DFT results

fluorite thorium(IV) oxide, -0.75% uniaxial strain parallel to [111] by MS0 → energy relative to the unstrained structure 0.587 meV/atom, longitudinal stress in uniaxial tension (+) or compression (−) -1.561 GPa
dibismuth tritelluride (Fdd2, no. 43), +2% biaxial strain in (100), no Poisson relaxation by GFN1-xTB (tight binding) (remark: doubtful: it relaxed to a cell whose proportions differ from the given one's by over 8%) → energy relative to the unstrained structure 6.485 meV/atom, average in-plane stress (tensile positive) 1.625 GPa
Ga2AlN3 (I-4m2), +1.6% uniaxial strain along [110] by DFT (PBEsol) → energy relative to the unstrained structure 1.527 meV/atom, longitudinal stress in uniaxial tension (+) or compression (−) 2.888 GPa
CdAg<sub>2</sub>SiSe<sub>4</sub> (I-42m, no. 121), +1% uniaxial strain parallel to [001] by rMS-RPBEl → energy relative to the unstrained structure 0.212 meV/atom, longitudinal stress in uniaxial tension (+) or compression (−) 0.300 GPa
titanium tritelluride (P2<sub>1</sub>/m, no. 11), +3% uniaxial strain parallel to [100] by r2SCAN+D3(BJ) (remark: doubtful) → energy relative to the unstrained structure 5.551 meV/atom
ordered Sc<sub>0.5</sub>In<sub>0.25</sub>Al<sub>0.25</sub>N (P2/m, no. 10), +2.4% uniaxial strain parallel to [100] by r2SCAN meta-GGA → energy relative to the unstrained structure 6.052 meV/atom, longitudinal stress in uniaxial tension (+) or compression (−) 7.351 GPa
BiNa<sub>2</sub>KBr<sub>6</sub> (R3, no. 146), (0001) in-plane biaxial strain of +1.6% by DFT-LDA → energy relative to the unstrained structure 1.134 meV/atom, average in-plane stress (tensile positive) 0.363 GPa
Ga<sub>2</sub>MgSSe<sub>3</sub> (P1, no. 1), under uniaxial strain of +2% in the [001] direction, other dimensions fixed by r2SCAN meta-GGA → energy relative to the unstrained structure 2.191 meV/atom, longitudinal stress in uniaxial tension (+) or compression (−) 1.532 GPa
SnSeTe (P-3m1, no. 164), (0001) in-plane biaxial strain of +1.5% by rVV10 → energy relative to the unstrained structure 1.494 meV/atom, average in-plane stress (tensile positive) 0.571 GPa
elemental rhodium (P6<sub>3</sub>/mmc, no. 194), (0001) in-plane biaxial strain of -2% by MEAM (force field) → energy relative to the unstrained structure 22.39 meV/atom, average in-plane stress (tensile positive) -13.74 GPa
FeLaF<sub>6</sub> (Fm-3m, no. 225), (110) in-plane biaxial strain of -0.8% by PET-OMat-S (machine-learned potential) → energy relative to the unstrained structure 0.924 meV/atom, average in-plane stress (tensile positive) -0.946 GPa
L12 Pd<sub>3</sub>V, +2.4% biaxial strain in (111), no Poisson relaxation by MEAM (force field) (remark: not the ground state) → energy relative to the unstrained structure 23.57 meV/atom, average in-plane stress (tensile positive) 10.06 GPa
Sc<sub>2</sub>Si<sub>4</sub>O<sub>11</sub> (P-1, no. 2), under uniaxial strain of +1.6% in the [100] direction, other dimensions fixed by r2SCAN+D3(BJ) → energy relative to the unstrained structure 2.034 meV/atom, longitudinal stress in uniaxial tension (+) or compression (−) 3.272 GPa
OsU<sub>2</sub>C<sub>2</sub> (I4/mmm, no. 139), (001) in-plane biaxial strain of +3.6% by PET-OMat-S (machine-learned potential) → energy relative to the unstrained structure 39.87 meV/atom, average in-plane stress (tensile positive) 11.38 GPa
ordered SrS<sub>0.5</sub>Se<sub>0.5</sub> (P4/mmm, no. 123), (110) in-plane biaxial strain of -0.75% by DFT (PBEsol) → energy relative to the unstrained structure 1.353 meV/atom, average in-plane stress (tensile positive) -0.992 GPa
NiAs-type magnesium selenide (P6<sub>3</sub>/mmc, no. 194), (0001) in-plane biaxial strain of +1% by LAK → energy relative to the unstrained structure 1.957 meV/atom, average in-plane stress (tensile positive) 1.523 GPa
Hf<sub>3</sub>SSe<sub>2</sub>Te<sub>3</sub> (P3m1, no. 156), (0001) in-plane biaxial strain of -3% by HSE06+D3(BJ) (remark: doubtful) → energy relative to the unstrained structure 18.31 meV/atom
15R-carborundum, [11-20], [1-100] shear strain component = +0.75% by Tersoff (force field) → energy relative to the unstrained structure 0.379 meV/atom, stress in shear 1.604 GPa
MgSbSe2I (C2/m), -0.8% uniaxial strain along [100] by r2SCAN meta-GGA → energy relative to the unstrained structure 0.222 meV/atom, longitudinal stress in uniaxial tension (+) or compression (−) -0.323 GPa
L12-ordered PtFe<sub>3</sub>, (111) in-plane biaxial strain of -1.5% by MEAM (force field) → energy relative to the unstrained structure 6.637 meV/atom, average in-plane stress (tensile positive) -5.831 GPa
SiBi<sub>4</sub>Te<sub>7</sub> (P-3m1, no. 164), (0001) in-plane biaxial strain of +0.75% by rev-vdW-DF2 → energy relative to the unstrained structure 0.727 meV/atom, average in-plane stress (tensile positive) 0.471 GPa
Zr<sub>4</sub>HfCN<sub>4</sub> (R3m, no. 160), +1% uniaxial strain parallel to [1-100] by MACE-MPA-0 (machine-learned potential) → energy relative to the unstrained structure 1.341 meV/atom, longitudinal stress in uniaxial tension (+) or compression (−) 3.508 GPa
InAlP2 (I-42d), +3% biaxial strain in the (001) plane, other dimensions held by PET-OMat-S (machine-learned potential) → energy relative to the unstrained structure 19.61 meV/atom, average in-plane stress (tensile positive) 4.197 GPa
copper aluminium ditelluride (I-42d, no. 122), (100) in-plane biaxial strain of -1.5% by r2SCAN meta-GGA → energy relative to the unstrained structure 2.998 meV/atom, average in-plane stress (tensile positive) -1.187 GPa
Ni<sub>3</sub>Pt<sub>2</sub>Co<sub>3</sub>Fe<sub>8</sub> (Amm2, no. 38), +1.6% biaxial strain in (100), no Poisson relaxation by EAM (force field) → energy relative to the unstrained structure 6.103 meV/atom, average in-plane stress (tensile positive) 5.069 GPa
ordered AlAs<sub>0.5</sub>Sb<sub>0.5</sub> (I-42d, no. 122), (001) in-plane biaxial strain of +1.2% by PET-MAD-S 1.6 (machine-learned potential) → energy relative to the unstrained structure 2.005 meV/atom, average in-plane stress (tensile positive) 1.019 GPa
Al<sub>2</sub>ZnW (I-4m2, no. 119), (001) in-plane biaxial strain of -2% by PET-OMat-S (machine-learned potential) → energy relative to the unstrained structure 13.55 meV/atom, average in-plane stress (tensile positive) -7.719 GPa
Sn3S5Se (P31m), +1.5% biaxial strain in the (0001) plane by rVV10 → energy relative to the unstrained structure 4.019 meV/atom, average in-plane stress (tensile positive) 1.736 GPa
RbPBr<sub>6</sub> (C2/m, no. 12), (001) in-plane biaxial strain of -1.5% by MS1 → energy relative to the unstrained structure 0.781 meV/atom, average in-plane stress (tensile positive) -0.173 GPa
PbAg<sub>2</sub>Br<sub>4</sub> (C2/m, no. 12), (010) in-plane biaxial strain of -0.75% by r2SCAN meta-GGA (remark: doubtful: it relaxed to a cell whose proportions differ from the given one's by over 8%) → energy relative to the unstrained structure 0.303 meV/atom, average in-plane stress (tensile positive) -0.198 GPa
Nb<sub>2</sub>Se<sub>3</sub> (P2<sub>1</sub>/m, no. 11), (100) in-plane biaxial strain of +2.4% by MACE-MPA-0 (machine-learned potential) → energy relative to the unstrained structure 9.462 meV/atom, average in-plane stress (tensile positive) 2.922 GPa
ZrSc<sub>2</sub>CaO<sub>6</sub> (R3, no. 146), [11-20], [0001] shear strain component = +1.2% by r2SCAN meta-GGA → energy relative to the unstrained structure 0.419 meV/atom, stress in shear 0.895 GPa